DFT results

Task: estimate the r²SCAN result for D022 tantalum trialuminide (remark: may be too low, without LO-TO splitting).
Answer: highest lattice vibrational frequency 404 cm^-1

Task: estimate the HSE result for monoclinic NaFeTc2O8 (C2/m).
Answer: calculated bandgap E_g for a single spin orientation 3.84 eV

Task: estimate the r²SCAN result for tetragonal Co6RhPt (P4/mmm).
Answer: saturation magnetisation μ_0M_s 1.60 T and spin polarization P at the Fermi energy -59 %

Q: What does r²SCAN give for monoclinic Ca4GeBi (C2/c)?
A: The net spin moment μ_S from a spin-orbit calculation is 0.34 μB per formula unit.

Task: estimate the r2SCAN+rVV10 result for monoclinic C4H16In2N2Sb2Se7 (C2/c).
Answer: hole eff. mass (b direction) 1.5 m₀, a-axis hole effective mass 2.0 m₀ and hole effective mass perpendicular to the ab plane 31 m₀

Task: estimate the r²SCAN result for triclinic Pb16CuZr12Ti3O48 (P1).
Answer: crystal density 7.96 g/cm3, formation energy with respect to competing phases 58 meV atom⁻¹, cohesive energy E_c 5.88 eV/atom and electronic density of states at the Fermi level N(E_F) 0.14 per eV per atom

Task: estimate the GGA-PBEsol result for trigonal Zr4In2BC (P-3m1).
Answer: calculated E_g 0.00 eV

Q: What does r²SCAN give for KPrP4O12 (P21)?
A: The α_e is 3.04, the e⁻ polaron binding energy is 180 meV, the electron polaron effective mass is 1.1 m₀, the hole–LO-phonon Fröhlich coupling α_h is 9.50 and the effective longitudinal optical phonon frequency is 57 meV.

Task: estimate the HISS result for tetragonal HfZrLiAg (P4mm).
Answer: density of electronic states g(E) within roughly 0.2 eV on either side of the Fermi level 0.387 states/eV per atom

Task: estimate the r2SCAN+rVV10 result for orthorhombic Sr2YAlTe5 (Cmc21).
Answer: elastic constant C11 79.7 GPa, elastic constant C12 18.9 GPa, elastic constant C13 26.3 GPa, elastic constant C22 48.8 GPa, elastic constant C23 26.3 GPa and elastic constant C33 52.8 GPa

Task: estimate the r2SCAN+rVV10 result for monoclinic H2BOF3·H2O (P21/c).
Answer: convex hull distance ΔE_hull 0.0 meV atom⁻¹, cohesive energy E_c 4.33 eV/atom and crystal density 2.11 g/cm3

Q: What does r2SCAN+rVV10 give for tetragonal MgGaAlSe4 (I-4)?
A: The K/G is 1.89, the longitudinal speed of sound is 4.08 km s⁻¹, the shear-wave speed c_s is 2.27 km s⁻¹, the average acoustic velocity is 2.53 km s⁻¹, the Debye temperature (Θ_D) is 257 K and the minimum lattice contribution to the thermal conductivity is 0.56 W/m·K.